We ran r2SCAN+rVV10 on monoclinic K$_{2}$ThPuTe$_{4}$ (P2/m, No. 10) and found that its largest spin moment within a sphere is 5.33 μB.

When InAlPSb (P2221) is calculated with r²SCAN, the energy of formation is -0.34 eV per atom.